Computed values

According to HSE06, Ca3Ru2O7 in Cmc21 has a largest principal hole effective mass of 44 m0, a hole density-of-states effective mass of 3.6 m0 and an effective DOS Nv (T = 300 K) of 1.7e+20 cm⁻³.